Simulation summary

- AgLa2P2O [#12]: PBEsol cell volume V (Z = 4) 487.8 Å³
- CaN2 [#139]: PBEsol cell volume V 74.51 Å³, number of atoms in the cell 6
- ZrLiNaSe3 [#11]: r2SCAN conventional cell volume 285.8 Å³, number of atoms in the cell 12
- SnAlLiS4 [#82]: r2SCAN volume of the unit cell (14 atoms) 327.5 Å³
- SiGe3 [#115]: MACE-MPA-0 (machine-learned potential) volume of the unit cell 89.76 Å³, number of formula units Z 1
- LuSbO4 [#88]: r2SCAN+D3(BJ) unit cell volume 287.2 Å³, number of atoms in the cell 24
- Ag2YCaGe2 [#164]: PBEsol volume of the conventional unit cell 126.0 Å³, number of atoms in the cell 6
- Sr2SiO3Cl2 [#87]: r2SCAN cell volume 1197 Å³, number of formula units Z 8
- Ga6Hg3AgBa2 [#187]: PBEsol unit-cell volume (Z = 1) 271.9 Å³
- YSc2S3 [P-3m1]: HSE06 volume of the conventional unit cell 111.3 Å³, number of formula units Z 1
- In7NSb6 [#160]: SevenNet-l3i5 (machine-learned potential) cell volume V (hexagonal axes, 42 atoms) 1402 Å³
- Nb2ScN2H [#164]: r2SCAN unit-cell volume 63.30 Å³, number of atoms in the cell 6, volume per atom 10.55 Å³
- CaSrBa2Se4 [#10]: PET-MAD-S 1.6 (machine-learned potential) unit cell volume 258.5 Å³, number of atoms in the cell 8, volume per atom 32.32 Å³
- In3La [#221]: revTPSS unit cell volume 103.9 Å³, number of formula units Z 1
- ZrY4N5 [#87]: HSE06 unit cell volume (20 atoms) 276.9 Å³, volume per atom 13.85 Å³
- BeGa2S4 [Pc]: r2SCAN volume of the unit cell 271.6 Å³, number of atoms in the cell 14, volume per atom 19.40 Å³